Simulation summary

Zn$_2$FeAl$_3$O$_8$ (R-3m, No. 166) by r2SCAN+U → Néel temperature 22 K, mean-field transition temperature T$_{MF}$ 39 K, Curie-Weiss temperature θ$_{CW}$ -69 K, magnon bandwidth 5.6 meV, maximum magnon velocity v$_{max}$ 4.0 km s⁻¹, minimum spin-wave velocity 0.79 km s⁻¹
MgInVO$_4$ (C2/m, No. 12) by r2SCAN+U → Néel temperature 12 K, mean-field transition temperature T$_{MF}$ 44 K, Curie-Weiss temperature θ$_{CW}$ 35 K, magnon bandwidth 22 meV, maximum magnon velocity v$_{max}$ 1.6 km s⁻¹
Ni2FeGeO6 (P1) by r2SCAN+U → Néel temperature 103 K, mean-field transition temperature T$_{MF}$ 168 K, Curie-Weiss temperature θ$_{CW}$ 4.8 K, magnon bandwidth 131 meV, maximum magnon velocity v$_{max}$ 4.0 km s⁻¹, minimum spin-wave velocity 2.9 km s⁻¹
NiAuF (Cmc21) by r2SCAN → Néel temperature 294 K, mean-field transition temperature T$_{MF}$ 380 K, magnon bandwidth 176 meV
Mn$_3$OCl$_5$ (P-1, No. 2) by r2SCAN+U+rVV10 → Néel temperature 31 K, mean-field transition temperature T$_{MF}$ 179 K, Curie-Weiss temperature θ$_{CW}$ 29 K, magnon bandwidth 49 meV, maximum magnon velocity v$_{max}$ 2.0 km s⁻¹
Sr2CeTcO6 (P21/c) by r2SCAN → Néel temperature 29 K, mean-field transition temperature T$_{MF}$ 53 K, Curie-Weiss temperature θ$_{CW}$ -116 K, magnon bandwidth 16 meV, maximum magnon velocity v$_{max}$ 9.7 km s⁻¹, minimum spin-wave velocity 1.9 km s⁻¹
Zr2VAg (P4/mmm) by r2SCAN → Néel temperature 184 K, mean-field transition temperature T$_{MF}$ 259 K, magnon bandwidth 165 meV, maximum magnon velocity v$_{max}$ 21 km s⁻¹
Ba2MnHfO6 (Fm-3m) by r2SCAN+U → Néel temperature 6.1 K, mean-field transition temperature T$_{MF}$ 18 K, Curie-Weiss temperature θ$_{CW}$ -79 K, magnon bandwidth 8.4 meV, maximum magnon velocity v$_{max}$ 5.9 km s⁻¹, minimum spin-wave velocity 1.3 km s⁻¹
sodium silver manganese fluoride Na2AgMnF8 (No. 65) by r2SCAN+U → Néel temperature 35 K, mean-field transition temperature T$_{MF}$ 151 K, Curie-Weiss temperature θ$_{CW}$ -91 K, magnon bandwidth 75 meV, maximum magnon velocity v$_{max}$ 7.7 km s⁻¹
Ca2LaFe3O8 (Pmc21) by r2SCAN → Néel temperature 692 K, mean-field transition temperature T$_{MF}$ 1010 K, Curie-Weiss temperature θ$_{CW}$ -963 K, magnon bandwidth 115 meV, maximum magnon velocity v$_{max}$ 40 km s⁻¹
V2Co2Au (P4/mbm) by r2SCAN → Néel temperature 164 K, mean-field transition temperature T$_{MF}$ 205 K, magnon bandwidth 153 meV
MnGa$_2$SeS$_3$ (P1, No. 1) by r2SCAN → Néel temperature 14 K, mean-field transition temperature T$_{MF}$ 21 K, Curie-Weiss temperature θ$_{CW}$ -38 K, magnon bandwidth 3.1 meV, maximum magnon velocity v$_{max}$ 2.3 km s⁻¹, minimum spin-wave velocity 0.41 km s⁻¹
MnZr(BO$_3$)$_2$ (R-3, No. 148) by r2SCAN+U → Néel temperature 1.4 K, mean-field transition temperature T$_{MF}$ 2.0 K, Curie-Weiss temperature θ$_{CW}$ -4.0 K, magnon bandwidth 0.28 meV, maximum magnon velocity v$_{max}$ 0.19 km s⁻¹, minimum spin-wave velocity 0.10 km s⁻¹
La$_2$NiGeO$_6$ (C2/m, No. 12) by r2SCAN+U → Néel temperature 14 K, mean-field transition temperature T$_{MF}$ 27 K, Curie-Weiss temperature θ$_{CW}$ -54 K, magnon bandwidth 11 meV, maximum magnon velocity v$_{max}$ 6.5 km s⁻¹, minimum spin-wave velocity 1.1 km s⁻¹
Y$_2$Cu$_2$O$_5$ (Pna2$_1$, No. 33) by r2SCAN → Néel temperature 32 K, mean-field transition temperature T$_{MF}$ 75 K, Curie-Weiss temperature θ$_{CW}$ 69 K, magnon bandwidth 75 meV, maximum magnon velocity v$_{max}$ 3.1 km s⁻¹, minimum spin-wave velocity 1.1 km s⁻¹
Li$_2$GeVO$_5$ (P4/nmm, No. 129) by r2SCAN+U → Néel temperature 1.4 K, mean-field transition temperature T$_{MF}$ 2.3 K, Curie-Weiss temperature θ$_{CW}$ -0.53 K, magnon bandwidth 1.6 meV, maximum magnon velocity v$_{max}$ 1.1 km s⁻¹ [observed: Néel temperature 2.1 K]
FrTlNiF$_6$ (Imma, No. 74) by r2SCAN+U → Néel temperature 29 K, mean-field transition temperature T$_{MF}$ 83 K, Curie-Weiss temperature θ$_{CW}$ -83 K, magnon bandwidth 22 meV, maximum magnon velocity v$_{max}$ 12 km s⁻¹, minimum spin-wave velocity 3.6 km s⁻¹